## MgFeCrO4 [P4122]
r²SCAN+U results
CV at 50 K: 8.4 J/(mol K)
CV at 100 K: 36.4 J/(mol K)
CV at 200 K: 95.2 J/(mol K)
CV at 298 K: 128.1 J/(mol K)
CV at 600 K: 160.3 J/(mol K)
CV at 1000 K: 169.4 J/(mol K)